First-principles data

With r2SCAN+U, we obtain for rhombohedral Cu3MgGeTc3O12 (space group R3) a magnetization allowing for noncollinear spins of 0.06 T and a net magnetisation per magnetic atom with non-collinear spins allowed of 0.19 μ_B.

With LDA, we obtain for tetragonal Mn3Pd (space group P-4m2) a magnetization allowing for noncollinear spins of 0.00 T and a stabilization energy of the lowest collinear or noncollinear state relative to the ferromagnet of 372 meV per magnetic atom.